Calculated properties

Crystal  Symmetry  Case  Method  Remark  Result
La3PdAg3  Imm2  -  DFT (r2SCAN)  -  shear elastic modulus 11.3 GPa; Young's modulus of elasticity 31.7 GPa; Poisson's ratio 0.40; calculated density 7.51 g/cm^3; bulk modulus B 51.0 GPa; Ranganathan–Ostoja-Starzewski anisotropy index 1.6
Cd4TeO3  P-43m, cubic  -  hybrid DFT (HSE06)  -  computed E_gap 0.0 eV
C54-TiSi2  -  vanadium incorporated on the Si sublattice, 1/24 substitution  hybrid DFT (HSE06)  -  DOS within ~0.4 eV of E_F 0.335 states/eV per atom
AuPuI6  P-1, triclinic  -  r2SCAN+rVV10  -  E above hull 35 meV/atom; cohesive energy of the solid 2.73 eV/atom; calculated density 6.49 g/cm^3; DFT+SOC formation energy -0.669 eV/atom
monoclinic HfO2  P21/c  N on O's site next to Si on Hf's site  DFT (r2SCAN)  some electrons of N_O–Si_Hf(-2) may be the host's own  charge-state transition level (1-/2-) referenced to the VBM 4.55 eV
Sc3MnGa3  C2/m, monoclinic  -  DFT (r2SCAN)  -  Sc 3d orbital occupancy per atom 1.7; scandium 3d band centre (filled states only, Fermi level at zero) -1.38 eV; Mn 3d orbital occupancy per atom 5.6; manganese 3d band centre (filled states only, Fermi level at zero) -2.90 eV; Ga 4s orbital occupancy per atom 1.2; gallium 4s band centre (filled states only, Fermi level at zero) -6.46 eV
FeVSbO6  P42nm, tetragonal  -  r2SCAN+U shifted to the HSE06 gap  -  n(0) 2.26; ε_∞ 5.10; 589 nm refractive index 2.36; optical anisotropy Δn in the long-wavelength limit 0.099; birefringence at 589 nm 0.102; Abbe number V_d 16
Sc3Ir3Co3Al2In  Imm2, orthorhombic  -  DFT (r2SCAN)  -  volume 15 Å^3/atom
C12H8FeN2  P21/m, monoclinic  -  r2SCAN+rVV10  -  E above hull 291 meV/atom; cohesive energy of the solid 5.33 eV/atom; calculated density 1.73 g/cm^3
CsCuPTe2Se  P21/c  -  hybrid DFT (HSE06)  -  computed E_gap 1.8 eV
MgCd3Te4  I-42m  interstitial H  DFT (r2SCAN)  -  binding energy of a single interstitial H atom -1.95 eV; effective volume of one added hydrogen atom 18.8 Å3; change in total cell magnetisation on addition of one hydrogen atom 1 Bohr magnetons
Li8GeO6  P63cm, hexagonal  -  DFT (r2SCAN)  signs depend on the cell's orientation  r33 1.09 pm/V; r13 -0.91 pm/V; r51 -0.74 pm/V